[r2SCAN] tetragonal V₄W₃Os₅ [P4/mmm, No. 123]: net moment = 0.00 μB/formula unit
[r2SCAN] Nb3Ga2 [P4/mbm]: magnetic moment per formula unit = 0.00 μB
[HSE06] monoclinic Y₃GaS₂ [C2/m, No. 12]: net magnetic moment = 0.00 μB per formula unit
[PBE0] triclinic Ba₂CoZr₃F₂₀ [P1, No. 1] (remark: the magnetic order is undecided): net magnetic moment = 5.00 μB/formula unit